{"compound": "CaPtCu", "space_group": "Imma", "method": "r2SCAN meta-GGA", "energy above hull [meV/atom]": 0.0, "cohesive energy [eV/atom]": 4.58, "states at Fermi level [per eV per atom]": 0.26, "unenhanced Sommerfeld coefficient [mJ/(mol K²)]": 1.86, "density [g/cm³]": 9.47, "formation energy with spin-orbit coupling [eV/atom]": -0.678}
{"compound": "La₅Ir₃Al₂", "space_group": "I2₁3", "method": "r2SCAN meta-GGA", "energy above hull [meV/atom]": 0.0, "cohesive energy [eV/atom]": 5.59, "states at Fermi level [per eV per atom]": 1.01, "unenhanced Sommerfeld coefficient [mJ/(mol K²)]": 23.9, "density [g/cm³]": 8.74, "formation energy with spin-orbit coupling [eV/atom]": -0.758}
{"compound": "Zr₅Ga₆", "space_group": "Cmmm", "method": "r2SCAN meta-GGA", "energy above hull [meV/atom]": 22, "cohesive energy [eV/atom]": 4.82, "states at Fermi level [per eV per atom]": 0.51, "unenhanced Sommerfeld coefficient [mJ/(mol K²)]": 13.2, "density [g/cm³]": 6.99}
{"compound": "Sc₃Pd₄Zn", "space_group": "R-3m", "method": "r2SCAN meta-GGA", "energy above hull [meV/atom]": 21, "cohesive energy [eV/atom]": 4.58, "states at Fermi level [per eV per atom]": 0.57, "unenhanced Sommerfeld coefficient [mJ/(mol K²)]": 10.80, "density [g/cm³]": 7.72}
{"compound": "La₃Mg₅", "space_group": "Cmmm", "method": "r2SCAN meta-GGA", "energy above hull [meV/atom]": 66, "cohesive energy [eV/atom]": 2.62, "states at Fermi level [per eV per atom]": 0.81, "unenhanced Sommerfeld coefficient [mJ/(mol K²)]": 15.28, "density [g/cm³]": 3.76}
{"compound": "Mn₂Fe₂Co₂GaAl", "space_group": "P-4m2", "method": "r2SCAN meta-GGA", "energy above hull [meV/atom]": 161, "cohesive energy [eV/atom]": 4.08, "states at Fermi level [per eV per atom]": 0.59, "unenhanced Sommerfeld coefficient [mJ/(mol K²)]": 11.12, "density [g/cm³]": 7.52}
{"compound": "La₄ScTe₇", "space_group": "Cm", "method": "r2SCAN+rVV10", "energy above hull [meV/atom]": 46, "cohesive energy [eV/atom]": 4.98, "states at Fermi level [per eV per atom]": 0.19, "unenhanced Sommerfeld coefficient [mJ/(mol K²)]": 5.3, "density [g/cm³]": 6.05, "formation energy with spin-orbit coupling [eV/atom]": -1.748}
{"compound": "Y₃Mg₂RhIr₂In", "space_group": "Amm2", "method": "r2SCAN meta-GGA", "energy above hull [meV/atom]": 24, "cohesive energy [eV/atom]": 4.94, "states at Fermi level [per eV per atom]": 0.65, "unenhanced Sommerfeld coefficient [mJ/(mol K²)]": 13.86, "density [g/cm³]": 8.17, "formation energy with spin-orbit coupling [eV/atom]": -0.720}